Rb2Cu2MnS4 [P4_2/mcm] | r2SCAN meta-GGA | formation energy per atom: -0.9 eV/atom
CoNiSn2 [P2_1/m] | PET-OMat-S (machine-learned potential) | formation energy per atom: 0.0 eV/atom
HfV3Cd2C2 [P3m1] | PET-OMat-S (machine-learned potential) | formation energy per atom: -0.3 eV/atom
La4Mn6O19 [I23] | r2SCAN+U | formation energy per atom: -2.5 eV/atom
BaCaCuAl [R3m] | HSE06 hybrid DFT | formation energy per atom: -0.1 eV/atom
Cu2HgPbSSe3 [Cm] | DFT (PBEsol) | formation energy per atom: -0.2 eV/atom
PdAlSn [F-43m] | DFT (PBEsol) | formation energy per atom: -0.5 eV/atom
BaZr2Se4 [Cmcm] | r2SCAN+rVV10 | formation energy per atom: -1.8 eV/atom
Ba2Pd6GaP [R-3m] | r2SCAN meta-GGA | formation energy per atom: -0.8 eV/atom
NaBiTi2O6 [Imm2] | DFT (PBEsol) | formation energy per atom: -2.5 eV/atom
Sr2GeO2Se2 [C2/m] | DFT (PBEsol) | formation energy per atom: -1.9 eV/atom
thiospinel CuCr2S4, starting from the Fd-3m phase | SCAN (remark: doubtful: it includes the strain energy of another functional's geometry) | formation energy per atom: -0.9 eV/atom
Fe2Co21B6 [Fm-3m] | r2SCAN meta-GGA | formation energy per atom: -0.1 eV/atom
alpha-CuInSe2, spin polarisation off | r2SCAN+rVV10 | formation energy per atom: -0.5 eV/atom [observed: CuInSe2 (I-42d): formation enthalpy -200 kJ/mol]
Rh14CuAl [P4/mmm] | r2SCAN meta-GGA | formation energy per atom: -0.1 eV/atom
Sc2O3 [C2/m] | DFT (PBEsol) | formation energy per atom: -3.6 eV/atom [observed: Sc2O3 (Ia-3): formation enthalpy -1906.7 kJ/mol (298 K)]
HgZn(SCN)4 [I-4] | r2SCAN meta-GGA | formation energy per atom: 0.1 eV/atom
ZrVCr [Imma] | r2SCAN meta-GGA | formation energy per atom: 0.1 eV/atom
Sc6CuIn3 [P2_1/m] | r2SCAN meta-GGA | formation energy per atom: -0.4 eV/atom
CaMn2As2 [P-3m1] | r2SCAN meta-GGA | formation energy per atom: -0.9 eV/atom
Cs3Ta14W8Sn2Sb4 [C2/m] | r2SCAN+rVV10 | formation energy per atom: -0.1 eV/atom
K2NaP [F-43m] | r2SCAN meta-GGA | formation energy per atom: -0.3 eV/atom
CsRbK2MgAs2 [R3m] | MACE-MPA-0 (machine-learned potential) | formation energy per atom: -0.4 eV/atom
KTaN2 [Fd-3m] | DFT-LDA | formation energy per atom: -1.2 eV/atom